Computed values

According to r2SCAN meta-GGA, trigonal BaAlNpO₆ [P312] has a unit cell volume of 138.3 Å³ and a number of formula units Z of 1.
At the DFT-LDA level, Ge2Y2Te5 [P-3m1] shows a unit cell volume (Z = 1) of 263.7 Å³ and a volume per atom of 29.30 Å³.
According to SevenNet-l3i5+D3(BJ) (machine-learned potential), TiSiO4 [P-6m2] has a unit cell volume of 249.8 Å³, a number of atoms in the cell of 12 and a volume per atom of 20.82 Å³.
At the vdW-DF2 level, orthorhombic Ni₆TaSb [Cmmm] shows a unit cell volume of 219.3 Å³, a number of formula units Z of 2 and a volume per atom of 13.71 Å³.